Simulation summary

## Mn6TeO12 (R-3), transition: Curie
HSE06 fit to orders results
mean-field estimate of the Curie point from J_ij fitted to HSE06 spin-configuration energies: 173 K
Weiss temperature θ from exchange constants fitted to HSE06 spin-configuration energies: 173 K
magnon bandwidth from HSE06 energy mapping: 44 meV
magnon stiffness by total-energy mapping with HSE06: 16 meV Å²